Simulation summary

With MACE-MPA-0 (machine-learned potential), we obtain for pyrite-type PbO₂ (uniaxial strain ∥ [001]: +1.5%) an E_strain of 1.362 meV atom⁻¹ and a uniaxial stress (+ tensile, − compressive) of 2.159 GPa.
With r2SCAN+rVV10, we obtain for Gd₃O₄ (space group Pnma, No. 62) a maximum magnetic moment on an individual atom of 6.98 μB, a spontaneous magnetization of 0.00 T and an energetic preference for ferromagnetism over the lowest-lying alternative ordering of -35 meV per magnetic atom.
Calculations on HgZnTe2 (space group I-42d) with r2SCAN+rVV10 yield an electron effective mass mn* (density of states) of 0.052 m_0, a Nc at 300 K of 3e+17 cm^-3, an energy distance from the lowest conduction band to the next of 1.23 eV, a hole mass of 0.49 m_0, a valence-band density-of-states effective mass of 0.95 m_0 and a Nv at 300 K of 2.3e+19 cm^-3.
Calculations on Eu₂MgReO₆ (space group P2₁/c, No. 14) with r2SCAN meta-GGA yield a Eu spin moment magnitude (with SOC) of 6.39 μB, a Re spin moment magnitude (with SOC) of 0.84 μB and a net spin moment with SOC of 14.90 μB per formula unit.